DFT results

C15H14O7 (P21) by r2SCAN+rVV10 -> E_hull 265 meV/atom, cohesion energy 5.03 eV atom⁻¹, mass density 1.54 g/cc
SnK₆Br₈ (R-3, rhombohedral) by r2SCAN+rVV10 -> E_hull 32 meV/atom, cohesion energy 3.11 eV atom⁻¹, mass density 3.20 g/cc, heat of formation with spin-orbit effects included -1.720 eV atom⁻¹
CrSn(SO4)2 (C2/m) by r2SCAN+U -> E_hull 171 meV/atom, mass density 3.71 g/cc, heat of formation with spin-orbit effects included -1.588 eV atom⁻¹
Ba4GeBr4 (C2/m) by r2SCAN+rVV10 -> E_hull 11 meV/atom, cohesion energy 4.02 eV atom⁻¹, mass density 4.57 g/cc
PuAg₂Cl₆ (P4₂/mnm, tetragonal) by r2SCAN+U -> E_hull 3 meV/atom, mass density 4.61 g/cc
C₈H₇NO₃ (Pc, monoclinic) by r2SCAN+rVV10 -> E_hull 175 meV/atom, cohesion energy 5.18 eV atom⁻¹, mass density 1.61 g/cc
TlBaTaSe4 (P21/m) by r2SCAN+rVV10 -> E_hull 13 meV/atom, cohesion energy 4.63 eV atom⁻¹, mass density 6.15 g/cc, heat of formation with spin-orbit effects included -1.217 eV atom⁻¹
Ca3MgBr8 (R-3m) by r2SCAN+rVV10 -> E_hull 13 meV/atom, cohesion energy 3.83 eV atom⁻¹, mass density 3.51 g/cc
CrLi₄F₇ (F-43m, cubic) by r2SCAN+U -> E_hull 36 meV/atom, mass density 2.53 g/cc
K4Na2SbAs (P-6m2) by r2SCAN+rVV10 -> E_hull 7 meV/atom, cohesion energy 2.02 eV atom⁻¹, mass density 2.42 g/cc, heat of formation with spin-orbit effects included -0.542 eV atom⁻¹
C₁₂H₁₀Cl₂N₂S₂ (Cc, monoclinic) by r2SCAN+rVV10 -> E_hull 269 meV/atom, cohesion energy 4.85 eV atom⁻¹, mass density 1.66 g/cc
Bi₄PaHoSr₂ (P2/m, monoclinic) by r2SCAN+rVV10 (remark: 4f levels left out) -> E_hull 6 meV/atom, mass density 8.45 g/cc, heat of formation with spin-orbit effects included -0.897 eV atom⁻¹
TmGdCl₆ (C2, monoclinic) by r2SCAN+rVV10 (remark: 4f levels left out) -> E_hull 33 meV/atom, mass density 3.76 g/cc, total magnetic moment without the Tm 4f contribution 7 μB per formula unit
PuCeNa₂Te₄ (P2/m, monoclinic) by r2SCAN+rVV10 -> E_hull 0.0 meV/atom, cohesion energy 4.01 eV atom⁻¹, mass density 5.92 g/cc
TaCs₂I₄Br₂ (C2/m, monoclinic) by r2SCAN+rVV10 -> E_hull 0.0 meV/atom, cohesion energy 3.36 eV atom⁻¹, mass density 5.17 g/cc, heat of formation with spin-orbit effects included -1.272 eV atom⁻¹
PuAcK₂S₄ (P2/m, monoclinic) by r2SCAN+rVV10 -> E_hull 14 meV/atom, cohesion energy 4.78 eV atom⁻¹, mass density 4.88 g/cc, heat of formation with spin-orbit effects included -2.057 eV atom⁻¹
SnCuYS₃ (Pnma, orthorhombic) by r²SCAN -> E_hull 58 meV/atom, cohesion energy 4.53 eV atom⁻¹, mass density 4.92 g/cc, heat of formation with spin-orbit effects included -1.173 eV atom⁻¹
CeK₂Cl₈ (C2/m, monoclinic) by r2SCAN+rVV10 -> E_hull 39 meV/atom, cohesion energy 3.43 eV atom⁻¹, mass density 2.30 g/cc
PuCoBaO₅ (C2/c, monoclinic) by r2SCAN+U -> E_hull 94 meV/atom, mass density 6.70 g/cc, heat of formation with spin-orbit effects included -2.634 eV atom⁻¹
Ba2CrSbO6 (Fm-3m) by r2SCAN+U -> E_hull 0.0 meV/atom, mass density 6.89 g/cc, heat of formation with spin-orbit effects included -2.567 eV atom⁻¹
TlCs₂Sb (P2₁/m, monoclinic) by r2SCAN+rVV10 -> E_hull 23 meV/atom, cohesion energy 2.15 eV atom⁻¹, mass density 5.13 g/cc, heat of formation with spin-orbit effects included -0.488 eV atom⁻¹
K4ZnBi2 (C2221) by r2SCAN+rVV10 -> E_hull 0.0 meV/atom, cohesion energy 1.96 eV atom⁻¹, mass density 3.81 g/cc, heat of formation with spin-orbit effects included -0.460 eV atom⁻¹
C₁₁H₁₅N₃O₃S (P-1, triclinic) by r2SCAN+rVV10 -> E_hull 283 meV/atom, cohesion energy 4.58 eV atom⁻¹, mass density 1.54 g/cc
BiGeTe₃ (P-31m, trigonal) by r2SCAN+rVV10 -> E_hull 0.0 meV/atom, cohesion energy 3.01 eV atom⁻¹, mass density 6.48 g/cc, heat of formation with spin-orbit effects included -0.147 eV atom⁻¹